| Crystal | Space group | Method | Remark | Result |
|---|---|---|---|---|
| Hf3Ir6Zn2Ga | Immm | MACE-MPA-0 (machine-learned potential) | - | polycrystalline shear modulus in the Voigt-Reuss-Hill approximation 84.39 GPa; E_Hill 225.9 GPa; Hill-averaged Poisson ratio 0.339; polycrystalline longitudinal sound velocity 4.552 km s⁻¹; aggregate shear-wave velocity VS 2.248 km s⁻¹; θD from the mean sound velocity 300.4 K |
| Al4P3N | Pm-3m | PET-OMAD-S (machine-learned potential) | - | polycrystalline shear modulus in the Voigt-Reuss-Hill approximation 63.09 GPa; E_Hill 164.0 GPa; Γ-point frequency of the computational cell's topmost phonon branch 415.9 cm⁻¹; Hill-averaged Poisson ratio 0.300; polycrystalline longitudinal sound velocity 8.398 km s⁻¹; aggregate shear-wave velocity VS 4.490 km s⁻¹ |
| ZnLaCaSbO6 | Cm | r2SCAN meta-GGA | - | polycrystalline shear modulus in the Voigt-Reuss-Hill approximation 54.40 GPa; E_Hill 145.7 GPa; Hill-averaged Poisson ratio 0.339; polycrystalline longitudinal sound velocity 6.019 km s⁻¹; aggregate shear-wave velocity VS 2.971 km s⁻¹ |
| SnCu2GeP4 | I-4 | MACE-MPA-0 (machine-learned potential) | - | polycrystalline shear modulus in the Voigt-Reuss-Hill approximation 24.15 GPa; E_Hill 64.46 GPa; elastic stiffness constant C11 81.95 GPa; elastic stiffness constant C12 57.16 GPa; elastic stiffness constant C13 53.60 GPa; elastic stiffness constant C33 92.00 GPa |
| TaSn2FeO8 | Immm | DFT (PBEsol) | not the ground state | polycrystalline shear modulus in the Voigt-Reuss-Hill approximation 88.52 GPa; E_Hill 231.2 GPa; highest spin magnetic moment among all atomic sites 3.903 Bohr magnetons; Hill-averaged Poisson ratio 0.306; polycrystalline longitudinal sound velocity 6.654 km s⁻¹; aggregate shear-wave velocity VS 3.520 km s⁻¹ |
| Ni4Sc8AgLi3 | I4/mmm | PET-OMat-S (machine-learned potential) | - | polycrystalline shear modulus in the Voigt-Reuss-Hill approximation 31.09 GPa; E_Hill 79.52 GPa; elastic stiffness constant C11 119.0 GPa; elastic stiffness constant C12 48.44 GPa; elastic stiffness constant C13 39.38 GPa; elastic stiffness constant C33 69.83 GPa |
| Ba6Se3S2 | C2 | PET-OMAD-S (machine-learned potential) | - | polycrystalline shear modulus in the Voigt-Reuss-Hill approximation 20.65 GPa; E_Hill 52.21 GPa; Γ-point frequency of the computational cell's topmost phonon branch 187.1 cm⁻¹; formation energy referenced to the C2/m phases of Ba6S5 and Ba6Se5 3.913 meV atom⁻¹; Hill-averaged Poisson ratio 0.264; polycrystalline longitudinal sound velocity 3.723 km s⁻¹ |
| AlPt5 | Cmmm | MEAM (force field) | - | polycrystalline shear modulus in the Voigt-Reuss-Hill approximation 71.24 GPa; E_Hill 197.0 GPa; Hill-averaged Poisson ratio 0.383; polycrystalline longitudinal sound velocity 4.457 km s⁻¹; aggregate shear-wave velocity VS 1.942 km s⁻¹; θD from the mean sound velocity 266.6 K |
| FeNb2 | I4/mcm | PET-OMat-S (machine-learned potential) | - | polycrystalline shear modulus in the Voigt-Reuss-Hill approximation 38.79 GPa; E_Hill 108.5 GPa; elastic stiffness constant C11 235.9 GPa; elastic stiffness constant C12 188.6 GPa; elastic stiffness constant C13 145.9 GPa; elastic stiffness constant C33 198.4 GPa |
| AuK2Rb3Sb2 | R-3m | PET-OMAD-S (machine-learned potential) | - | polycrystalline shear modulus in the Voigt-Reuss-Hill approximation 7.60 GPa; E_Hill 19.69 GPa; elastic stiffness constant C11 30.38 GPa; elastic stiffness constant C12 11.82 GPa; elastic stiffness constant C13 5.59 GPa; elastic stiffness constant C33 37.34 GPa |
| Al2In4As3Sb3 | P3m1 | DFT (PBEsol) | - | polycrystalline shear modulus in the Voigt-Reuss-Hill approximation 24.51 GPa; E_Hill 63.36 GPa; elastic stiffness constant C11 84.79 GPa; elastic stiffness constant C12 35.88 GPa; elastic stiffness constant C13 28.14 GPa; elastic stiffness constant C33 104.2 GPa |
| CdHe2TiF6 | Fm-3m | DFT-LDA | - | polycrystalline shear modulus in the Voigt-Reuss-Hill approximation 26.16 GPa; E_Hill 71.50 GPa; elastic stiffness constant C11 201.3 GPa; elastic stiffness constant C12 33.39 GPa; elastic stiffness constant C44 8.68 GPa |